When SnZnBi2O6 (space group P21/c) is calculated with r2SCAN+SOC, the r2SCAN gap with the coupling is 2.87 eV.
When ordered Mg0.25Hg0.75Cl2 (space group R-3m) is calculated with r2SCAN+SOC, the r2SCAN gap with the coupling is 2.55 eV.
When C16H16N2O2Pd (space group P21/c) is calculated with r2SCAN+SOC, the r2SCAN gap with the coupling is 2.22 eV.
When MgH2F4 (space group Fddd) is calculated with r2SCAN+SOC, the r2SCAN gap with the coupling is 8.45 eV.
When CsGaHP3O10 (space group P2/c) is calculated with r2SCAN+SOC, the r2SCAN gap with the coupling is 5.86 eV.
We ran r2SCAN+SOC on SrGeTeO6 (space group P312) and found that its r2SCAN gap with the coupling is 4.00 eV.
We ran r2SCAN+SOC on BaCdS2O8 (space group C2/m) and found that its r2SCAN gap with the coupling is 5.13 eV.
We ran r2SCAN+SOC on C2H18N18 (space group P-1) and found that its r2SCAN gap with the coupling is 2.25 eV.
We ran r2SCAN+SOC on NSe2 (space group P1) and found that its r2SCAN gap with the coupling is 1.12 eV.
When TlTaAs2O8 (space group P-3m1) is calculated with r2SCAN+SOC, the r2SCAN gap with the coupling is 3.62 eV.
We ran r2SCAN+SOC on UB2O6 (uranyl metaborate) (space group C2/c) and found that its r2SCAN gap with the coupling is 2.40 eV.
We ran r2SCAN+SOC on Lu2Te5O13 (space group P-1) and found that its r2SCAN gap with the coupling is 3.31 eV.
When NaCaAsO4 (space group Pnma) is calculated with r2SCAN+SOC, the r2SCAN gap with the coupling is 4.52 eV.
We ran r2SCAN+SOC on LaScGeO5 (space group C2/c) and found that its r2SCAN gap with the coupling is 4.56 eV.
We ran r2SCAN+SOC on Al2CaTe4 (space group I422) and found that its r2SCAN gap with the coupling is 1.60 eV.